DFT-r2SCAN gives Ga3 H4 K4 Mn1 O12 (space group #81) a cell volume V of 336.5 Å³ and a number of atoms in the cell of 24.
DFT-PBEsol predicts that Cl6 Na3 Sc1 (space group #148) has a unit cell volume (hexagonal axes) of 739.1 Å³, a number of formula units Z of 3 and a volume per atom of 24.64 Å³.
DFT-r2SCAN predicts that B2 C1 Hf4 Sn2 (space group #166) has a unit cell volume (hexagonal axes) of 425.8 Å³ and a number of formula units Z of 3.
r²SCAN+rVV10 predicts that Cu2 Hg1 Se2 Sn1 Te2 (space group #5) has a unit-cell volume of 430.7 Å³ and a number of atoms in the cell of 16.
PBE+D3(BJ) predicts that Re2 S3 Se1 (space group #160) has a unit cell volume (hexagonal axes) of 314.3 Å³ and a number of formula units Z of 3.
DFT-HSE06 gives SrCaMg4N4 (space group P-3m1) a cell volume V of 272.6 Å³, a number of formula units Z of 2 and a volume per atom of 13.63 Å³.
DFT-HSE06 predicts that B2 TiRh has a unit cell volume of 29.25 Å³ and a number of formula units Z of 1.
MACE-MPA-0 (machine-learned potential) predicts that Au3 In5 Sn1 (space group #44) has a unit cell volume (Z = 2) of 452.9 Å³ and a volume per atom of 25.16 Å³.
DFT-r2SCAN gives Hg2 S3 Zn1 (space group #164) a unit cell volume (6 atoms) of 116.4 Å³.
r²SCAN+rVV10 predicts that hexagonal europium trichloride has a conventional cell volume of 196.6 Å³, a number of atoms in the cell of 8 and a volume per atom of 24.57 Å³.
PET-OMAD-S (machine-learned potential) predicts that Heusler ZrNi2Ga (space group Fm-3m) has a volume of the unit cell (Z = 4) of 219.6 Å³ and a volume per atom of 13.73 Å³.
PET-MAD-S 1.6 (machine-learned potential) predicts that Bi2 La4 P1 Sb1 (space group #10) has a unit-cell volume of 270.8 Å³, a number of formula units Z of 1 and a volume per atom of 33.86 Å³.